According to r²SCAN with HSE06 band edges, the point defect Zn_Be in cubic zinc beryllium telluride (ZnBe3Te4) (#215) (at the chemical potential limit most favorable to the defect) has an energy of formation for net charge 0 with the electron chemical potential at the VBM of 0.04 eV. According to DFT (r2SCAN), rhombohedral Y-Au-Al compound Y2Au6Al3 (#167) has an Au–Al nearest-neighbor distance of 2.55 angstrom and an Y–Au nearest-neighbor distance of 3.15 angstrom. According to hybrid DFT (HSE06), monoclinic Na2AlSi3ON5 (#4) has a calculated min. direct gap of 5.26 eV. At the r²SCAN+U level, rhombohedral sodium iron platinum oxide (NaFe3Pt2O9) (#167) shows a formation enthalpy of -1.3 eV atom⁻¹.